Calculated properties

Formula & Space group & System & Theory & Remark & Result \\
\hline
Cu₄Ge₂Sc₂Si₂Y & Immm, No. 71 & - & r²SCAN & - & interband imaginary permittivity ε″ at 0.5 eV 35; interband imaginary permittivity ε″ at 0.75 eV 21; interband imaginary permittivity ε″ at 1 eV 16; interband imaginary permittivity ε″ at 1.25 eV 16; interband imaginary permittivity ε″ at 1.5 eV 16; interband imaginary permittivity ε″ at 2 eV 21 \\
BaMn(PO4)2 & C2/m & - & r2SCAN+U & - & upper limit of the phonon spectrum 1183 cm⁻¹; highest LO phonon frequency at Γ 1171 cm⁻¹; average phonon wavenumber 484 cm⁻¹; first-moment Debye temperature 929 K; largest frequency gap in the phonon band structure 193 cm⁻¹; vibrational energy at 0 K 90.0 meV atom⁻¹ \\
InO₉W₃ & P6mm, No. 183 & - & r2SCAN+U & - & E_f -2.1 eV atom⁻¹ \\
t-LaNbO₄ & - & holes & r2SCAN + spin-orbit coupling & - & thermoelectric power at 600 K and a carrier density of 1e+18 cm⁻³ 832 μV K⁻¹; thermoelectric power at 600 K and a carrier density of 1e+19 cm⁻³ 634 μV K⁻¹; thermoelectric power at 600 K and a carrier density of 1e+20 cm⁻³ 436 μV K⁻¹; thermoelectric power at 600 K and a carrier density of 1e+21 cm⁻³ 237 μV K⁻¹ \\
BiSiTe3 & P-31m & neutral Bi vacancy, Bi-rich & r2SCAN+rVV10 & - & E_f (unrelaxed) 2.83 eV; change in net magnetisation 1.2 Bohr magnetons \\
rutile O₂Ti & - & (Al_Ti–Ga_Ti) defect complex & HSE & sensitive to the host's soft mode; shallow levels aren't counted & minimum stable defect charge q -2 e \\
CuZr₃ & Imm2, No. 44 & - & r²SCAN & - & average volume per atom 20 Å^3/atom \\
AlGaMgO₄ & P4₁22, No. 91 & neutral V_O center & r2SCAN with the RPA's correction & - & RPA-corrected oxygen vacancy formation energy 5.97 eV \\
AlGaYb & P6₃/mmc, No. 194 & - & r²SCAN & - & average Yb Bader charge 1.27 e; average Ga Bader charge -1.88 e; average Al Bader charge 0.60 e \\
ThRu4B4 & I41/acd & - & r²SCAN & - & orbital-resolved DOS at E_F for Th 6d (eV⁻¹ per Th atom) 0.068; orbital-resolved DOS at E_F for Th 5f (eV⁻¹ per Th atom) 0.049; orbital-resolved DOS at E_F for Ru 4d (eV⁻¹ per Ru atom) 0.18; orbital-resolved DOS at E_F for B 2p (eV⁻¹ per B atom) 0.053 \\
AsC₂SV₄ & P-6m2, No. 187 & - & r²SCAN & - & absorption cross section per unit volume of a small sphere in water from 400 to 700 nm 17 μm²/μm³; absorption cross section per unit volume of a small sphere in water from 700 to 1350 nm 5.2 μm²/μm³ \\
HfNbRhTi & P4mm, No. 99 & - & r²SCAN & - & absorption cross section per unit volume of a small sphere in water from 400 to 700 nm 15 μm²/μm³; absorption cross section per unit volume of a small sphere in water from 700 to 1350 nm 3.7 μm²/μm³ \\
InTe₃ & Cmcm, No. 63 & - & HSE & - & calculated band-gap energy 0.0 eV \\
CSi₂Ti₂V₂ & Cm, No. 8 & under 3 GPa & r²SCAN & - & lattice parameter along the a axis 9.953 Å; b-axis length 2.971 Å; lattice parameter c 7.212 Å; ρ_calc 4.842 g/cm^3; mean distance to the closest neighbouring atom 2.157 Å; shortest Si–X distance (X in the first shell) 2.436 Å \\
Hf₂N₃Y & P-3m1, No. 164 & - & PET-OMat-S (machine-learned potential) & - & bulk modulus 220 GPa \\
BiFeIn₂O₆ & R3, No. 146 & - & r2SCAN+U & - & electron band mass 14.00 m_0 \\